DFT (PBEsol) run on orthorhombic ordered Al0.5In0.5P0.25As0.25Sb0.5 (Fmm2), ε_[100] = -1%, uniaxial finished: calculated lowest direct bandgap = 0.179 eV
DFT (r2SCAN) run on ScMg2In (P4/mmm) finished: Fermi-level DOS projected onto Sc 3d orbitals (per eV per Sc atom) = 1.08, Fermi-level DOS projected onto In 5s orbitals (per eV per In atom) = 0.011, Fermi-level DOS projected onto In 5p orbitals (per eV per In atom) = 0.57